{"compound": "amorphous S0.36Se0.31Si0.19Ge0.14", "method": "r2SCAN with HSE06's shift", "remark": "a learned potential made the glass; this method failed a lab check: Tauc gap, between like materials", "computed Eg (Tauc) [eV]": 2.296}
{"compound": "GeNb2Te4", "space_group": "P21/c", "system": "Ge vacancy, in the growth that favours it most", "method": "r2SCAN+rVV10 with HSE06 band edges", "remark": "further charges may be stable", "defect formation energy with EF halfway between the VBM and CBM [eV]": 1.03}
{"compound": "HfRuGe", "space_group": "Pnma, orthorhombic", "method": "PET-OMAD-S (machine-learned potential)", "average volume per atom [Å³/atom]": 16.1}
{"compound": "Zr9W4B", "space_group": "P63/mmc, hexagonal", "method": "r2SCAN", "4d orbital population per Zr atom (occupied states)": 3.0, "normalized first moment of the occupied Zr 4d projected density of states about EF [eV]": -1.58, "5d orbital population per W atom (occupied states)": 5.0, "normalized first moment of the occupied W 5d projected density of states about EF [eV]": -2.12, "2p orbital population per B atom (occupied states)": 2.7, "normalized first moment of the occupied B 2p projected density of states about EF [eV]": -2.03}
{"compound": "HfW2Mn9", "space_group": "R-3m, rhombohedral", "method": "r2SCAN", "N(EF) [per eV per atom]": 0.88}
{"compound": "CsTlSe4", "space_group": "Cm, monoclinic", "method": "r2SCAN+rVV10 shifted to the HSE06 gap", "E_onset (direct absorption, α = 10/μm) [eV]": 0.45, "maximum theoretical PV efficiency for a 0.5-micrometer-thick absorber (direct absorption only) [%]": 7.8}
{"compound": "RbLiPdF6", "space_group": "P312, trigonal", "method": "r2SCAN", "average volume per atom [Å³/atom]": 16.2}
{"compound": "C14H8N2S2", "space_group": "P21/c, monoclinic", "method": "r2SCAN+rVV10", "hydrostatic pressure coefficient of the energy gap [meV/GPa]": -103, "computed volume deformation potential of the band gap aV [eV]": 1.35, "computed rate of change of the minimum vertical gap with the natural logarithm of volume [eV]": 1.35, "B [GPa]": 13.1}
{"compound": "ScZnIn", "space_group": "P63mc", "system": "neutral Zn interstitial, 36-atom cell, from the pure elements", "method": "HSE06", "remark": "doubtful: it includes the strain energy of another functional's geometry", "ΔEf [eV]": 1.28}
{"compound": "Tl2Fe2Br7", "space_group": "Cm, monoclinic", "method": "r2SCAN+U+rVV10 shifted to the HSE06 gap", "computed offset of the absorption onset above the band gap [eV]": 0.12, "E_onset (direct absorption, α = 10/μm) [eV]": 3.20, "absorption coefficient at 589 nm from direct transitions [per μm]": 0.00, "maximum theoretical PV efficiency for a 0.5-micrometer-thick absorber (direct absorption only) [%]": 11.3}
{"compound": "LaSb3", "space_group": "Pm-3m, cubic", "method": "r2SCAN+rVV10", "bulk modulus K [GPa]": 64}
{"compound": "TlCoSbCl6", "space_group": "P312, trigonal", "method": "r2SCAN+U+rVV10", "magnetic moment per atom [μB per atom]": 0.33}
{"compound": "In2IClBr4", "space_group": "P1, triclinic", "method": "TASK", "computed smallest direct gap [eV]": 3.421}
{"compound": "SrMg2In3", "space_group": "P63/mmc, hexagonal", "method": "r2SCAN", "real part of the dielectric function at 633 nm": -23, "dielectric loss factor ε″ at 633 nm wavelength": 20}
{"compound": "SrCaGa2Al2", "space_group": "P-3m1", "method": "r2SCAN", "gallium site moment [Bohr magnetons]": -0.06, "aluminum site moment [Bohr magnetons]": 0.07}
{"compound": "Y3Au3Zn8", "space_group": "C2/m", "method": "r2SCAN", "remark": "metallic, and in good metals electrons carry most of the heat", "bulk-to-shear modulus ratio": 2.93, "speed of longitudinal sound waves [km s⁻¹]": 3.99, "speed of sound (transverse waves) [km s⁻¹]": 1.93, "mean sound velocity vm [km s⁻¹]": 2.17, "Debye temperature (ΘD) [K]": 246, "minimum lattice thermal conductivity [W m-1 K-1]": 0.63}
{"compound": "Rh2Ir2Si3As", "space_group": "Pc, monoclinic", "system": "(1 0 -1)-oriented surface", "method": "r2SCAN", "specific surface energy [J m⁻²]": 1.58}
{"compound": "Sr2FeSnO6", "space_group": "P4/mmm, tetragonal", "method": "r2SCAN+U", "N(EF) [per eV per atom]": 0.14}
{"compound": "Zr5BN4", "space_group": "I4/m, tetragonal", "method": "r2SCAN", "real part of the dielectric function at 633 nm": -2.4, "dielectric loss factor ε″ at 633 nm wavelength": 5.2}
{"compound": "KIn3Cr2O8(OH)6", "space_group": "R-3m, rhombohedral", "method": "r2SCAN", "bulk modulus K [GPa]": 42}
{"compound": "hexagonal Ti5Si3", "system": "Ru_Si, 1 in every 12 substituted", "method": "HSE06", "density of electronic states g(E) within roughly 0.4 eV on either side of the Fermi level [states/eV per atom]": 0.496}
{"compound": "Y4CSeS2", "space_group": "P2/m, monoclinic", "method": "PBEsol", "minimum optical phonon frequency ω_min at the Γ point (imaginary modes negative) [1/cm]": 110.5, "total EPC strength λ": 0.312, "electron mean free path (EMFP) at 300 K [nm]": 8.306}
{"compound": "L12 VPt3", "system": "uniaxial [001] strain of +3%, laterally clamped", "method": "GAM", "minimum optical phonon frequency ω_min at the Γ point (imaginary modes negative) [1/cm]": 114.8}
{"compound": "RbNa2Cu3As2", "space_group": "R-3m, rhombohedral", "method": "HSE06", "computed bandgap [eV]": 1.21}
{"compound": "SrIr2O6", "space_group": "P-31m, trigonal", "method": "r2SCAN", "magnitude of the Ir spin magnetic moment with spin-orbit coupling [Bohr magnetons]": 0.57}
{"compound": "Cu3AsS2Se2", "space_group": "Fmm2", "system": "+0.8% biaxial strain in the (100) plane", "method": "CHGNet 0.3.0 (machine-learned potential)", "strain-induced change in total energy [meV atom⁻¹]": 0.498, "average in-plane normal stress (+ tensile, − compressive) [GPa]": 0.368}
{"compound": "Ba2SrSiO", "space_group": "P4/mmm", "method": "r2SCAN+rVV10", "average volume per atom [Å³/atom]": 28.8}
{"compound": "Sr3Al2O6", "space_group": "R32, rhombohedral", "system": "(02-21)-oriented surface", "method": "r2SCAN", "specific surface energy [J m⁻²]": 1.19}
{"compound": "In5S5Br", "space_group": "Pmn21, orthorhombic", "method": "r2SCAN", "highest infrared-active longitudinal optical mode frequency [1/cm]": 332}
{"compound": "Mn3P2", "space_group": "C2/m", "method": "r2SCAN", "formation energy [eV atom⁻¹]": -0.56}
{"compound": "C18H18Eu2N2O22", "space_group": "P-1, triclinic", "method": "r2SCAN+rVV10", "C11 [GPa]": 29.6, "C12 [GPa]": 15.7, "C13 [GPa]": 22.3, "C22 [GPa]": 102, "C23 [GPa]": 12.6, "C33 [GPa]": 54.3}
{"compound": "CaMgNiF6", "space_group": "P-31c", "system": "at 300 K", "method": "r2SCAN+U", "lattice thermal conductivity κL [W m-1 K-1]": 7.3, "κL (isotopically pure) [W m-1 K-1]": 7.4, "κ_lat (grain size 100 nm) [W m-1 K-1]": 5.3, "lattice heat diffusivity [mm²/s]": 2.7, "CV per unit volume [MJ/(m³ K)]": 2.76, "specific-heat-weighted anharmonic phonon linewidth in percent of frequency": 1.6}